Simulation summary

| compound | space group | method | remark | net magnetization [μB per atom] |
|---|---|---|---|---|
| Na3Cu2SbO6 | C2/m | r2SCAN meta-GGA | - | 0.00 |
| Sr2CoH6I | R3m | r²SCAN+rVV10 | - | 0.00 |
| Hf2VTiN4 | I4/mmm | DFT (PBEsol) | not the ground state | 0.15 |
| RbPbLuF6 | P-6 | r2SCAN meta-GGA | - | 0.00 |